## HgCdSe2 in Pmc21
DFT (PBEsol) results
formation energy: -0.38 eV atom⁻¹

## Mo3S5Se in R3
r2SCAN+rVV10 results
remark: doubtful
mh* (harmonic average over directions): 1.190 mₑ